Simulation summary

crystal	space group	system	functional	result
hexagonal AlB3C3	P6_322	-	r2SCAN, harmonic	lowest optical phonon at Γ (negative if imaginary) by r2SCAN 110 cm⁻¹; highest phonon at Γ without the LO shift by r2SCAN 1223 cm⁻¹; lowest phonon among the waves that double the cell (negative if imaginary) by r2SCAN 81 cm⁻¹; most imaginary phonon (negative, or 0 if there is none) by r2SCAN 0 cm⁻¹; top of the phonon spectrum by r2SCAN 1326 cm⁻¹; mean phonon frequency by r2SCAN 695 cm⁻¹
CuPN2	I-42d	-	r2SCAN, harmonic	lowest optical phonon at Γ (negative if imaginary) by r2SCAN 116 cm⁻¹; highest phonon at Γ without the LO shift by r2SCAN 1016 cm⁻¹; lowest phonon among the waves that double the cell (negative if imaginary) by r2SCAN 97 cm⁻¹; most imaginary phonon (negative, or 0 if there is none) by r2SCAN 0 cm⁻¹; top of the phonon spectrum by r2SCAN 1113 cm⁻¹; mean phonon frequency by r2SCAN 493 cm⁻¹
ZnAlON	P3m1	-	r2SCAN, harmonic	lowest optical phonon at Γ (negative if imaginary) by r2SCAN 154 cm⁻¹; highest phonon at Γ without the LO shift by r2SCAN 678 cm⁻¹; lowest phonon among the waves that double the cell (negative if imaginary) by r2SCAN 89 cm⁻¹; most imaginary phonon (negative, or 0 if there is none) by r2SCAN 0 cm⁻¹; top of the phonon spectrum by r2SCAN 829 cm⁻¹; mean phonon frequency by r2SCAN 428 cm⁻¹
cubic Mg3BiN	Pm-3m	-	r2SCAN, harmonic	lowest optical phonon at Γ (negative if imaginary) by r2SCAN 143 cm⁻¹; highest phonon at Γ without the LO shift by r2SCAN 418 cm⁻¹; lowest phonon among the waves that double the cell (negative if imaginary) by r2SCAN 77 cm⁻¹; most imaginary phonon (negative, or 0 if there is none) by r2SCAN 0 cm⁻¹; top of the phonon spectrum by r2SCAN 515 cm⁻¹; mean phonon frequency by r2SCAN 240 cm⁻¹
orthorhombic Na3Au2Sn	Fmm2	-	r2SCAN, harmonic	lowest optical phonon at Γ (negative if imaginary) by r2SCAN 58 cm⁻¹; highest phonon at Γ without the LO shift by r2SCAN 195 cm⁻¹; lowest phonon among the waves that double the cell (negative if imaginary) by r2SCAN 4 cm⁻¹; most imaginary phonon (negative, or 0 if there is none) by r2SCAN 0 cm⁻¹; top of the phonon spectrum by r2SCAN 202 cm⁻¹; mean phonon frequency by r2SCAN 112 cm⁻¹
AgCuIn2Te4	I-42m	element: Cu	r2SCAN+rVV10, harmonic	lowest optical phonon at Γ (negative if imaginary) by r2SCAN 35 cm⁻¹; highest phonon at Γ without the LO shift by r2SCAN 179 cm⁻¹; lowest phonon among the waves that double the cell (negative if imaginary) by r2SCAN 27 cm⁻¹; most imaginary phonon (negative, or 0 if there is none) by r2SCAN 0 cm⁻¹; top of the phonon spectrum by r2SCAN 190 cm⁻¹; mean phonon frequency by r2SCAN 110 cm⁻¹
AuAsS	P21/m	-	r2SCAN+rVV10, harmonic	lowest optical phonon at Γ (negative if imaginary) by r2SCAN -21 cm⁻¹; highest phonon at Γ without the LO shift by r2SCAN 408 cm⁻¹; lowest phonon among the waves that double the cell (negative if imaginary) by r2SCAN -20 cm⁻¹; most imaginary phonon (negative, or 0 if there is none) by r2SCAN -21 cm⁻¹; top of the phonon spectrum by r2SCAN 421 cm⁻¹